First-principles data

PBEsol gives Ag3YGa2Se6 (I-4) a volume of the conventional unit cell of 1241 Å³ and a number of formula units Z of 4.
r²SCAN+U gives Al1 O4 V1 (P2/c, #13) a volume of the conventional unit cell (Z = 6) of 536.0 Å³ and a volume per atom of 14.89 Å³.
r2SCAN predicts that Fe2 Ge1 Si1 (P2₁, #4) (remark: doubtful) has a volume of the conventional unit cell of 93.56 Å³ and a number of formula units Z of 2.
RPBE gives YNiSi3 (Cmmm) a volume of the conventional unit cell (20 atoms) of 335.2 Å³.
GFN1-xTB (tight binding) predicts that TiO₂-II has a volume of the conventional unit cell (Z = 4) of 109.9 Å³ and a volume per atom of 9.160 Å³.
OFR2 gives In2 Ni1 Zr6 (P6̄2m, #189) a volume of the conventional unit cell of 190.1 Å³, a number of atoms in the cell of 9 and a volume per atom of 21.13 Å³.
PBEsol predicts that N2 Sn1 Zn1 (P3m1, #156) has a volume of the conventional unit cell of 53.78 Å³ and a number of atoms in the cell of 4.
r²SCAN+rVV10 predicts that pseudowollastonite-type SrSiO₃ has a volume of the conventional unit cell (Z = 12) of 883.2 Å³.
r²SCAN+rVV10 gives Li2 Se1 (P4₂/mnm, #136) a volume of the conventional unit cell of 124.9 Å³ and a number of formula units Z of 2.
r²SCAN+rVV10 gives Ba4 Cl6 O1 (P6₃mc, #186) a volume of the conventional unit cell (Z = 2) of 644.2 Å³.
optB86b-vdW predicts that Ge1 Se1 Sn1 Te1 (Pmc2₁, #26) has a volume of the conventional unit cell of 219.4 Å³ and a number of formula units Z of 2.
r²SCAN+rVV10 predicts that Sc5SbAs4 (Immm) has a volume of the conventional unit cell (20 atoms) of 425.5 Å³.
r2SCAN predicts that C3 In2 Ti5 (R3̄m, #166) has a volume of the conventional unit cell (hexagonal axes) of 420.9 Å³ and a number of formula units Z of 3.
optB88-vdW predicts that Ga2 Li3 (R3̄m, #166) has a volume of the conventional unit cell (hexagonal axes) of 227.6 Å³, a number of formula units Z of 3 and a volume per atom of 15.17 Å³.
r2SCAN predicts that Ba2Pt4Ge3Sb (P-4m2) has a volume of the conventional unit cell of 217.6 Å³, a number of atoms in the cell of 10 and a volume per atom of 21.76 Å³.
PBEsol gives Hf3 Nb2 Pt1 (Cmmm, #65) a volume of the conventional unit cell of 223.3 Å³ and a number of formula units Z of 2.